TlAg₂CrF₈ in P2/m by r2SCAN+U => largest spin moment within a sphere 2.38 μB
Ni₆InSi in P4/mmm by r²SCAN => largest spin moment within a sphere 0.45 μB
NaCm(CO₃)₂ in Pmc2₁ by r²SCAN => largest spin moment within a sphere 6.54 μB, best other order less best altermagnet -0.6 meV per magnetic atom
MnAl₂ in Cmmm by r²SCAN => largest spin moment within a sphere 3.15 μB
Cs₅Am₂S₄ICl₈ in Immm by r2SCAN+rVV10 => largest spin moment within a sphere 5.56 μB